Calculated properties

DFT-r2SCAN gives A15 V3As [Pm-3n] a net magnetic moment of 0.00 μB per formula unit. r2SCAN+U gives Ni2Mn3O8 [P-1] a net magnetic moment of 5.00 μB per formula unit. AM05 gives C14 Laves phase TaFe2 a net magnetic moment of 0.40 μB per formula unit. DFT-r2SCAN predicts that Pt2PdNi3 [P3m1] (remark: another spin order may be lower) has a net magnetic moment of 3.53 μB per formula unit. DFT-r2SCAN gives Sr2Pd4As3 [I-4m2] a net magnetic moment of 0.00 μB per formula unit. DFT-PBE predicts that VSn3S8 [R-3m] (remark: another spin order may be lower) has a net magnetic moment of 1.00 μB per formula unit. DFT-r2SCAN predicts that PdCo6Au2In3 [P3m1] (remark: another spin order may be lower) has a net magnetic moment of 11.07 μB per formula unit. vdW-DF3-opt2 predicts that Bi2S2BrCl [Pmm2] has a net magnetic moment of 0.00 μB per formula unit. DFT-r2SCAN predicts that Zn2SnS4 [I-4] has a net magnetic moment of 0.00 μB per formula unit. DFT-r2SCAN predicts that CuZn [I41/amd] has a net magnetic moment of 0.00 μB per formula unit. r2SCAN+rVV10 gives AuGeSe3 [P4/nmm] a net magnetic moment of 0.00 μB per formula unit. DFT-PBEsol predicts that cadmium iron oxide [Imma] has a net magnetic moment of 0.02 μB per formula unit. r2SCAN+rVV10 predicts that ZrNb2S7 [P2_1/m] (remark: the magnetic order is undecided) has a net magnetic moment of 1.59 μB per formula unit. r2SCAN+U predicts that sarcopside-type trinickel bis(orthophosphate) [P2_1/c] (remark: the magnetic order is undecided) has a net magnetic moment of 2.00 μB per formula unit. BEEF-vdW predicts that TaCo3 [I4/mmm] has a net magnetic moment of 2.40 μB per formula unit. r2SCAN+rVV10 predicts that WTe [P6_3/m] has a net magnetic moment of 0.00 μB per formula unit. DFT-r2SCAN gives NaY2Al7C7 [P-3m1] a net magnetic moment of 0.00 μB per formula unit. r2SCAN+rVV10 gives K5YZr3Se8 [P3m1] (remark: the magnetic order is undecided) a net magnetic moment of 1.35 μB per formula unit. DFT-HSE06 gives MnFe3PtNi3 [P4mm] (remark: another spin order may be lower) a net magnetic moment of 16.48 μB per formula unit. DFT-r2SCAN gives Tl3ScF6 [Cc] a net magnetic moment of 0.00 μB per formula unit. r2SCAN+rVV10 predicts that TlHg3Cd3SnAs3Se12 [R3] has a net magnetic moment of 0.00 μB per formula unit. DFT-r2SCAN gives ZnGa2GeN4 [I-4] a net magnetic moment of 0.00 μB per formula unit. DFT-r2SCAN gives stillwellite-type BaBAsO5 a net magnetic moment of 0.00 μB per formula unit. DFT-r2SCAN gives Th7Co4Si9 [P-6] a net magnetic moment of 0.00 μB per formula unit.